- Li3RhAl4 (Im-3m), (100) surface: r2SCAN meta-GGA specific surface energy 0.95 J m⁻²
- tetragonal ZrH$_2$(112) deposited on cubic TlBr(110): r2SCAN+rVV10 (remark: this method failed a lab check: work of separation) ideal work of separation 0.95 J m⁻²